Calculated properties

ZrHf₆C₃N₄ (C2/m), neutral missing nitrogen atom (next to 3 Hf and 3 Zr), supercell size: 42 atoms / r2SCAN meta-GGA / density of states within about 0.4 eV of the Fermi energy: 0.217 states/eV per atom
La4PdO7 (C2/m), holes / r²SCAN + SOC (remark: The undoped crystal's own electrons and holes change the coefficient by 10 μV/K or more up to 10¹⁸ per cm³ at 600 K and up to 10²⁰ at 900 K, and the second set's often at heavier doping and lower temperature too. Those values, of which some even have their sign reversed, hang on the gap, and on giving electrons and holes the same relaxation time. r2SCAN usually makes a gap too narrow. HSE06 gives these bands a gap of 2.17 eV) / Seebeck coefficient (1e+18 cm⁻³ doping, 300 K): 692 μV K⁻¹ / Seebeck coefficient (1e+19 cm⁻³ doping, 300 K): 493 μV K⁻¹ / Seebeck coefficient (1e+20 cm⁻³ doping, 300 K): 295 μV K⁻¹ / Seebeck coefficient (1e+21 cm⁻³ doping, 300 K): 96 μV K⁻¹
In₂YBa (P4/mmm) / r2SCAN meta-GGA / imaginary part of the interband dielectric function at 0.5 eV: 21 / imaginary part of the interband dielectric function at 0.75 eV: 13 / imaginary part of the interband dielectric function at 1 eV: 14 / imaginary part of the interband dielectric function at 1.25 eV: 22 / imaginary part of the interband dielectric function at 1.5 eV: 23 / imaginary part of the interband dielectric function at 2 eV: 22
I4mm BaSrTi₂O₆(110) [perovskite (100)]/R3̄m Cs₂O(101̄4) heterostructure / r²SCAN+rVV10 with HSE06 band edges / valence band offset (BaSrTi₂O₆ relative to Cs₂O): -1.11 eV / conduction band offset (BaSrTi₂O₆ relative to Cs₂O): -0.07 eV
Cmcm YGe(001) on top of I4̄2d MgGeP₂(110) / r²SCAN+rVV10 with HSE06 band edges (remark: this method failed a lab check: a barrier's change between two metals on one substrate) / barrier height ΦBn: 0.83 eV / barrier height ΦBp: 1.25 eV
NiK₃O₂ (P4₂/mnm) / r²SCAN shifted to the HSE06 gap / long-wavelength refractive index: 1.73 / electronic part of the relative permittivity (εel): 3.00 / real refractive index (589 nm): 1.78 / Δn(λ → ∞): 0.064 / birefringence value (Δn) at λ = 589 nm: 0.077 / Abbe number: 21
InZn₂Ca₃ (Cmmm) / r2SCAN meta-GGA / DOS at the Fermi level: 0.55 per eV per atom
amorphous Zr49Si35Hf16 oxide / r²SCAN+rVV10 (remark: a learned potential made the glass; this method failed its lab check; its conductivities tend to be low) / κAF at 300 K: 0.797 W/(m K) / thermal diffusivity κ/(ρc) at 300 K: 0.351 mm²/s
CuSF (C2/m) / r²SCAN+D3(BJ) / formation energy from the elements: -0.80 eV/atom
WFeO₃F₂ (Cmcm) / r²SCAN+U shifted to the HSE06 gap / na(589 nm): 2.03 / RI at 589 nm (along b): 1.95 / nc(589 nm): 2.05
Sc2Ni5GaB2 (P4/mbm) / r2SCAN meta-GGA / spectral position of the reflectivity minimum: 480 nm / dip reflectance: 40 %
Pt₅Mg₂B (I4mm) / PBEsol + SOC / TCR at 300 K: 0.36 % per K / ρ(77 K): 3.3 micro-ohm cm / 300 K resistivity of a 8 nm line along the most conductive of the three axes: 29 micro-ohm cm / electronic mean free path λ at T = 300 K weighted by contribution to the current: 11 nm / Drude relaxation time at 300 K: 19 fs / electronic thermal conductivity κe at 300 K estimated using the Wiedemann-Franz law: 42 W/(m K)
Ga₄Zr₈CN₃ (P3̄m1) / r2SCAN meta-GGA / average Zr Bader charge: 1.58 e / average Ga Bader charge: -1.13 e / average C Bader charge: -2.18 e / average N Bader charge: -1.97 e
Pt₃Y₈AsTe₄ (R3̄m) / r²SCAN+rVV10 / As 4p PDOS per atom integrated over occupied states: 4.0 / band center ε_4p − EF of occupied As states: -2.92 eV / Te 5s PDOS per atom integrated over occupied states: 1.7 / band center ε_5s − EF of occupied Te states: -12.04 eV / Te 5p PDOS per atom integrated over occupied states: 4.6 / band center ε_5p − EF of occupied Te states: -3.62 eV
Ca2AlIn3O8 (Pm) / HSE06 hybrid DFT / conduction-band effective mass: 0.34 m_0
Zn₂BaRb₃F₉ (P3̄m1) / HSE06 hybrid DFT / calculated Eg^dir: 6.79 eV / bandgap calculated with spin–orbit coupling (SOC): 6.68 eV
Al₀.₇La₀.₃O₁.₅ deposited on 4H-SiC / r²SCAN with hybrid band edges (remark: a learned potential made the glass) / valence-band offset ΔEv (barrier for holes): 2.316 eV
La6In2Sb (P-62m) / r2SCAN meta-GGA / absolute value of eQV_zz/h at the antimony nucleus: 62.9 MHz / highest Sb NQR frequency: 18.9 MHz
ScAuBaS₃ (P2₁/m) / r2SCAN meta-GGA / energy above the convex hull: 102 meV atom⁻¹ / cohesive energy (E_coh): 4.76 eV/atom / density ρ: 5.67 g cm⁻³ / heat of formation with spin-orbit effects included: -1.704 eV/atom
AuAg₂AsSe₄ (I4̄) / r²SCAN+rVV10 / average Bader volume of Ag: 23.4 Å3 / average Bader volume of Au: 26.6 Å3 / average Bader volume of As: 19.1 Å3 / average Bader volume of Se: 27.9 Å3
PuLa₂Na₃Te₆ (C2/m) / r²SCAN+rVV10 / closest Pu–Te contact distance: 3.16 Å / closest La–Te contact distance: 3.22 Å / closest Na–Te contact distance: 3.23 Å
F4̄3m AlAs(110)/F4̄3m GaAs(110) heterostructure / r²SCAN+rVV10 with HSE06 band edges / valence band offset (AlAs relative to GaAs): -0.644 eV / conduction band offset (AlAs relative to GaAs): 0.0298 eV [expt.: the interface of GaAs with AlAs: valence band offset = 0.5 eV (in size, film, approximate value, MBE grown), conduction band offset = 0.29 eV (AlAs's edge is the higher, 300 K)]
Cu2ZnSiS4 (Pmn21), Zn vacancy / r²SCAN with HSE06 band edges (remark: further charges may be stable) / no. of unpaired electrons for defect charge -1: 1 / no. of unpaired electrons for defect charge -2: 0.00
Dy₂O₃ (Ia3̄) / HSEsol / unit cell dimension a: 10.514 Å [expt.: a = 10.665 Å (cubic C-type (bixbyite))]